Calculated properties

With DFT (PBEsol), we obtain for a thin film exposing the (10-10) face of KCoCl3 (about 12 Å thick, orientation given in the ordered crystal's axes, with sodium in place of the outermost potassium) a mean density of states in a window of roughly ±0.2 eV centred on EF of 0.799 states/eV per atom, a spin polarization ratio near the Fermi energy of -94.98 % and a maximum site-projected spin moment of 2.447 Bohr magnetons. Calculations on Zr3AuN (Pm-3m) with r2SCAN meta-GGA yield a mean density of states in a window of roughly ±0.2 eV centred on EF of 0.592 states/eV per atom. Calculations on Mg4PtCuGe2 (#187) with optB86b-vdW yield a mean density of states in a window of roughly ±0.2 eV centred on EF of 0.351 states/eV per atom. With SCAN+rVV10, we obtain for NbIr2Co (P4/mmm) a mean density of states in a window of roughly ±0.2 eV centred on EF of 0.413 states/eV per atom and a ⟨vF⟩ of 5.357 10⁵ m/s. Calculations on Ni4AuIn3 (#123) with r2SCAN+rVV10 yield a mean density of states in a window of roughly ±0.2 eV centred on EF of 0.503 states/eV per atom. Calculations on EuSrTi2O6 (#121) (+1.5% equibiaxial strain in (001), other strain components zero) with DFT (PBEsol) yield a mean density of states in a window of roughly ±0.2 eV centred on EF of 1.114 states/eV per atom, a spin polarization ratio near the Fermi energy of 87.39 %, a maximum site-projected spin moment of 6.441 Bohr magnetons, a total energy per atom referenced to zero strain of 6.080 meV per atom and an avg. in-plane stress (+ = tension) of 5.808 GPa. Calculations on Pd3Zn (#187) with rMS-RPBEl yield a mean density of states in a window of roughly ±0.2 eV centred on EF of 0.956 states/eV per atom and a ⟨vF⟩ of 3.636 10⁵ m/s. With HSE03, we obtain for Co3Ni2 (#123) a mean density of states in a window of roughly ±0.2 eV centred on EF of 0.452 states/eV per atom, a spin polarization ratio near the Fermi energy of -52.93 % and a maximum site-projected spin moment of 2.115 Bohr magnetons.